Calculated properties

Q: What does HSE06 give for C$_9$H$_{13}$NO$_5$ (space group P-1, No. 2)?
A: The calculated band gap is 4.40 eV.